First-principles data

Within r2SCAN with HSE06 band edges, holmium incorporated on the sodium sublattice in CdNaAs [Pnma, orthorhombic] (Δμ at the growth limit of lowest defect ΔHf) (remark: further charges may be stable) is found to have a defect formation energy at mid-gap of 0.61 eV.

BaMn2F6 [P-31m] was studied in hybrid DFT (HSE06), where its magnitude of the largest Mn magnetic moment within atomic spheres equals 4.28 μB.